DFT results

According to LDA, P2Se (P21/m, no. 11) (+0.75% biaxial strain in the (001) plane) has a frequency of the lowest Γ-point optical mode (negative values denote imaginary frequencies) of 73.94 1/cm. According to PBEsol, MgBa4Se5 (R-3m, no. 166) has a frequency of the lowest Γ-point optical mode (negative values denote imaginary frequencies) of 39.95 1/cm, an average electronic part of the relative permittivity of 5.991, a directionally averaged long-wavelength refractive index of 2.448 and a birefringence n∥ − n⊥ relative to the optic axis of 0.004. According to HSE06, CoRuTa (P63/mmc, no. 194) (+1.5% uniaxial strain along [0001]) has a frequency of the lowest Γ-point optical mode (negative values denote imaginary frequencies) of 98.52 1/cm. At the SOGGA level, Cu2MgBa (R-3m, no. 166) (on the lattice of BaMgAu2) shows a frequency of the lowest Γ-point optical mode (negative values denote imaginary frequencies) of 58.70 1/cm. According to PBEsol, TaMoC2 (P63/mmc, no. 194) has a frequency of the lowest Γ-point optical mode (negative values denote imaginary frequencies) of 96.43 1/cm, a ρph(300 K) in the ab plane of 24.14 μΩ-cm, a phonon contribution to the c-axis resistivity at room temperature of 55.73 μΩ-cm, an electron-phonon coupling constant λ of 0.646 and an electronic mean free path ℓ at room temperature of 3.569 nm. At the PBEsol level, ZnMg2O3 (I4/mmm, no. 139) (-0.5% biaxial strain in the (100) plane) shows a frequency of the lowest Γ-point optical mode (negative values denote imaginary frequencies) of 159.8 1/cm, an average electronic part of the relative permittivity of 3.825 and a directionally averaged long-wavelength refractive index of 1.956. At the HISS level, TiBaAs2 (P63/mmc, no. 194) (+1.2% biaxial strain in the (0001) plane) shows a frequency of the lowest Γ-point optical mode (negative values denote imaginary frequencies) of 66.99 1/cm. At the HSE06+D3 level, BeSe (P-3m1) shows a frequency of the lowest Γ-point optical mode (negative values denote imaginary frequencies) of 95.01 1/cm. At the PBEsol level, LaNi2Sn (R-3m) shows a frequency of the lowest Γ-point optical mode (negative values denote imaginary frequencies) of 77.02 1/cm, a ρph(300 K) in the ab plane of 23.69 μΩ-cm, a phonon contribution to the c-axis resistivity at room temperature of 68.33 μΩ-cm, an electron-phonon coupling constant λ of 0.543 and an electronic mean free path ℓ at room temperature of 4.312 nm. According to PBEsol, ZnCd3Te4 (R3m, no. 160) has a frequency of the lowest Γ-point optical mode (negative values denote imaginary frequencies) of 24.39 1/cm. At the PET-OMAD-S+D3(BJ) (machine-learned potential) level, GaHg2AgTe4 (I-42m, no. 121) (-1.2% biaxial strain in the (001) plane) shows a frequency of the lowest Γ-point optical mode (negative values denote imaginary frequencies) of 14.18 1/cm. According to vdW-DF3-opt1, RbBrF2 (R-3m, no. 166) (-0.75% biaxial strain in the (0001) plane) has a frequency of the lowest Γ-point optical mode (negative values denote imaginary frequencies) of 74.53 1/cm. According to r2SCAN, polar orthorhombic zirconium oxide has a frequency of the lowest Γ-point optical mode (negative values denote imaginary frequencies) of 121.2 1/cm, an average lattice thermal conductivity at room temperature of 8.847 W/(m K) and a mean κ_lat of the monoisotopic crystal at room temperature of 8.923 W/(m K). Experimentally, ZrO2 (phase not stated) has a thermal conductivity of 0.0209 W/(cm K). At the LDA level, L12 TiNi3 (Pm-3m) shows a frequency of the lowest Γ-point optical mode (negative values denote imaginary frequencies) of 209.6 1/cm. According to PET-OMAD-S (machine-learned potential), Ti2ZrHfN4 (I4/mmm, no. 139) has a frequency of the lowest Γ-point optical mode (negative values denote imaginary frequencies) of 157.4 1/cm. At the PET-OMat-S+D3(BJ) (machine-learned potential) level, C2H8N4O3 (P21/c, no. 14) (at 2 GPa) shows a frequency of the lowest Γ-point optical mode (negative values denote imaginary frequencies) of 66.56 1/cm.